First-principles data

r²SCAN+rVV10 gives Tb(SH)S in No. 11 a unit cell volume of 151.9 Å³, a number of formula units Z of 2 and a volume per atom of 18.99 Å³.
DFT-r2SCAN gives NaSrLaH<sub>6</sub> in No. 143 a unit cell volume of 125.0 Å³ and a number of formula units Z of 1.